Calculated properties

According to GGA-PBEsol, CaInGe (space group P3m1, No. 156) has an elastic constant C13 of 27.74 GPa, an elastic constant C33 of 45.93 GPa, an elastic constant C44 of 28.85 GPa, a Drude plasma energy (mean over directions) of 4.025 eV, a Drude plasma energy (in the basal plane) of 3.676 eV and a Drude plasma energy (along c) of 4.644 eV.
At the r²SCAN level, SrPd₂In₂ (space group Pnma, No. 62) shows a formation energy of -0.69 eV per atom.